Task: estimate the DFT-r2SCAN result for Hf2AlB6 (P6/mmm).
Answer: ΔE_hull 75 meV/atom, cohesive energy per atom 6.60 eV per atom, total DOS at the Fermi energy 0.15 per eV per atom, Sommerfeld parameter γ from the bare DOS at EF 3.15 mJ/(mol K²), density 8.78 g/cm^3 and formation enthalpy with spin-orbit coupling -0.659 eV per atom

Task: estimate the DFT-r2SCAN result for W2MnFe3 (P6_3/mmc).
Answer: ΔE_hull 137 meV/atom, cohesive energy per atom 5.39 eV per atom, total DOS at the Fermi energy 0.76 per eV per atom, Sommerfeld parameter γ from the bare DOS at EF 10.80 mJ/(mol K²), density 13.01 g/cm^3 and formation enthalpy with spin-orbit coupling 0.145 eV per atom

Q: What does DFT-r2SCAN give for hexagonal MnCoSi?
A: The ΔE_hull is 90 meV/atom, the cohesive energy per atom is 4.58 eV per atom, the total DOS at the Fermi energy is 0.41 per eV per atom, the Sommerfeld parameter γ from the bare DOS at EF is 2.88 mJ/(mol K²) and the density is 6.77 g/cm^3.

Q: What does DFT-r2SCAN give for Ce2PrPm3N6 (C2/m)?
A: The ΔE_hull is 0.0 meV/atom, the total DOS at the Fermi energy is 0.40 per eV per atom, the Sommerfeld parameter γ from the bare DOS at EF is 11.3 mJ/(mol K²), the density is 7.82 g/cm^3 and the net magnetic moment excluding the Pr and Pm 4f moments is 0.00 μB per formula unit.

Q: What does DFT-r2SCAN give for Y3MnCo8 (R3m)?
A: The ΔE_hull is 52 meV/atom, the cohesive energy per atom is 4.55 eV per atom, the total DOS at the Fermi energy is 0.82 per eV per atom, the Sommerfeld parameter γ from the bare DOS at EF is 23.3 mJ/(mol K²) and the density is 7.44 g/cm^3.

Task: estimate the DFT-r2SCAN result for MoRuP2 (P6_3/mmc).
Answer: ΔE_hull 95 meV/atom, cohesive energy per atom 5.25 eV per atom, total DOS at the Fermi energy 0.40 per eV per atom, Sommerfeld parameter γ from the bare DOS at EF 3.76 mJ/(mol K²) and density 7.54 g/cm^3

Task: estimate the r2SCAN+rVV10 result for SrGa2Bi (P2_1/m).
Answer: ΔE_hull 88 meV/atom, cohesive energy per atom 3.13 eV per atom, total DOS at the Fermi energy 0.40 per eV per atom, Sommerfeld parameter γ from the bare DOS at EF 3.80 mJ/(mol K²), density 6.84 g/cm^3 and formation enthalpy with spin-orbit coupling -0.497 eV per atom

Task: estimate the DFT-r2SCAN result for HoIrSi3 (I4mm) (remark: 4f levels left out).
Answer: ΔE_hull 15 meV/atom, total DOS at the Fermi energy 0.24 per eV per atom, Sommerfeld parameter γ from the bare DOS at EF 2.85 mJ/(mol K²), density 8.69 g/cm^3 and formation enthalpy with spin-orbit coupling -0.815 eV per atom

Q: What does DFT-r2SCAN give for Ag3Zn6Ga2 (C2/m)?
A: The ΔE_hull is 97 meV/atom, the cohesive energy per atom is 2.04 eV per atom, the total DOS at the Fermi energy is 0.27 per eV per atom, the Sommerfeld parameter γ from the bare DOS at EF is 7.0 mJ/(mol K²) and the density is 7.90 g/cm^3.

Task: estimate the DFT-r2SCAN result for La3Ru3Zn (P2_1/m).
Answer: ΔE_hull 68 meV/atom, cohesive energy per atom 4.84 eV per atom, total DOS at the Fermi energy 0.60 per eV per atom, Sommerfeld parameter γ from the bare DOS at EF 9.94 mJ/(mol K²) and density 8.31 g/cm^3

Task: estimate the DFT-r2SCAN result for Y2Cu2Sn (Immm).
Answer: ΔE_hull 78 meV/atom, cohesive energy per atom 4.33 eV per atom, total DOS at the Fermi energy 0.67 per eV per atom, Sommerfeld parameter γ from the bare DOS at EF 7.85 mJ/(mol K²), density 6.68 g/cm^3 and formation enthalpy with spin-orbit coupling -0.470 eV per atom

Q: What does DFT-r2SCAN give for La2PtZn4Ge3 (P-4m2)?
A: The ΔE_hull is 59 meV/atom, the cohesive energy per atom is 3.74 eV per atom, the total DOS at the Fermi energy is 0.35 per eV per atom, the Sommerfeld parameter γ from the bare DOS at EF is 8.4 mJ/(mol K²), the density is 8.15 g/cm^3 and the formation enthalpy with spin-orbit coupling is -0.625 eV per atom.

Task: estimate the r2SCAN+rVV10 result for La2RhSe (R-3m).
Answer: ΔE_hull 73 meV/atom, cohesive energy per atom 5.70 eV per atom, total DOS at the Fermi energy 0.61 per eV per atom, Sommerfeld parameter γ from the bare DOS at EF 5.76 mJ/(mol K²) and density 6.97 g/cm^3

Q: What does DFT-r2SCAN give for ordered CaMg2.5Zn2.5 (Pmmm)?
A: The ΔE_hull is 55 meV/atom, the cohesive energy per atom is 1.81 eV per atom, the total DOS at the Fermi energy is 0.39 per eV per atom, the Sommerfeld parameter γ from the bare DOS at EF is 5.52 mJ/(mol K²) and the density is 3.49 g/cm^3.

Task: estimate the DFT-r2SCAN result for Ba2Cu2O5 (Pbam).
Answer: ΔE_hull 85 meV/atom, cohesive energy per atom 4.58 eV per atom, total DOS at the Fermi energy 0.26 per eV per atom, Sommerfeld parameter γ from the bare DOS at EF 5.49 mJ/(mol K²) and density 6.39 g/cm^3

Task: estimate the r2SCAN+rVV10 result for Y2SeBr2 (R-3m).
Answer: ΔE_hull 0.0 meV/atom, cohesive energy per atom 4.86 eV per atom, total DOS at the Fermi energy 0.38 per eV per atom, Sommerfeld parameter γ from the bare DOS at EF 4.45 mJ/(mol K²) and density 5.04 g/cm^3